C incorporated on the Al sublattice adjacent to F incorporated on the O sublattice in corundum (Al2O3) was studied in hybrid DFT (HSE06) (remark: C_Al–F_O(-3) has rearranged away from the named sites; C_Al–F_O can rearrange into a lower defect), where its metastable (2-/3-) charge transition level above the VBM equals 5.35 eV and its metastable (2-/3-) charge transition level below the CBM equals 2.76 eV.

Within DFT (r2SCAN), Na incorporated on the Ca sublattice adjacent to Y incorporated on the Ca sublattice in CaF2 [Fm-3m] (remark: the host may rearrange around Na_Ca–Y_Ca(-2)) is found to have a metastable (-/2-) charge transition level above the VBM of 8.04 eV.

Within DFT (r2SCAN), B on Ga's site next to N on As's site in zinc-blende GaAs [F-43m] (remark: B_Ga–N_As(-2) has rearranged away from the named sites) is found to have a metastable (-/2-) charge transition level above the VBM of 0.30 eV.

Within DFT (r2SCAN), Al on Si's site next to interstitial O in 4H-SiC [P63mc] is found to have a metastable (2-/3-) charge transition level above the VBM of 1.72 eV.